Calculations on orthorhombic Ca$_{3}$Ag$_{2}$Ga in Cmmm with DFT (PBEsol) yield a lowest zone-center optical phonon frequency (negative if imaginary) of 29.04 cm⁻¹.